Calculations on HfCoPdIn [P4/nmm] with GGA-PBEsol yield a unit cell volume (8 atoms) of 126.8 Å³.

Calculations on RbTbTe2 [R-3m] with GGA-PBE yield a conventional cell volume (hexagonal axes) of 458.5 Å³ and a number of atoms in the cell of 12.